Computed values

amorphous Si<sub>0.73</sub>Al<sub>0.27</sub>O<sub>x</sub> by r2SCAN+rVV10 (remark: a learned potential made the glass; this method failed its lab check; its conductivities tend to be low) -> thermal conductivity (Allen-Feldman, 300 K) 0.955 W/mK, thermal diffusivity (300 K) 0.533 mm²/s
amorphous Al<sub>0.52</sub>Zr<sub>0.2</sub>Si<sub>0.19</sub>Mg<sub>0.09</sub>O<sub>x</sub> by r2SCAN+rVV10 (remark: a learned potential made the glass; this method failed its lab check; its conductivities tend to be low) -> thermal conductivity (Allen-Feldman, 300 K) 1.09 W/mK, thermal diffusivity (300 K) 0.470 mm²/s